1. intermetallic MgCuAuAl [No. 216]: r2SCAN shear modulus 36.1 GPa, Young's modulus 97.7 GPa, Poisson ratio 0.36, density 8.49 g/cm³, hydrostatic bulk modulus 113 GPa, universal anisotropy index 4.7
2. Na2AuH5 [I4mm]: r2SCAN lowest optical phonon at the zone centre (negative if imaginary) 109.7 cm⁻¹, mean electronic relative permittivity 3.838, long-wavelength refractive index (mean over directions) 1.959, birefringence (extraordinary less ordinary index) 0.225
3. ZnFe2(AsO4)2(OH)2 [No. 14], (0 0 1) slab, O-terminated, with half a plane of Fe2O2 and AsO beneath, from the bulk band edges: r2SCAN+U surface electron affinity 4.35 eV
4. PbReF6 (lead rhenium fluoride) [No. 148], neutral interstitial F, 32 atoms/cell: PBEsol net spin moment of the cell 11 μB, largest spin moment on one atom 1.564 μB
5. cubic PbTiO3 [Pm-3m], holes: HSE06 with spin–orbit coupling Seebeck coefficient at 300 K (doping 1e+18 per cm³) 496 μV/K, Seebeck coefficient at 300 K (doping 1e+19 per cm³) 301 μV/K, Seebeck coefficient at 300 K (doping 1e+20 per cm³) 126 μV/K, Seebeck coefficient at 300 K (doping 1e+21 per cm³) 34 μV/K
6. Ti2Rh2BiSb (titanium rhodium bismuth antimonide) [No. 6]: r2SCAN shifted to the HSE06 gap calculated onset above band gap 0.63 eV, onset of direct absorption at 10 per μm 2.23 eV, direct absorption at 589 nm 2.2 per μm, efficiency of an ideal solar cell 0.5 μm thick by direct absorption 16.5 %
7. LaYScTe3 (lanthanum yttrium scandium telluride) [No. 11]: r2SCAN+rVV10 sizes of spin moments (with spin-orbit coupling, Y) 0.18 μB, sizes of spin moments (with spin-orbit coupling, Sc) 0.60 μB, net spin moment (with spin-orbit coupling) 1.44 μB per formula unit
8. NaPbYF6 (sodium lead yttrium fluoride) [No. 102]: r2SCAN mean electron effective mass 1.60 electron masses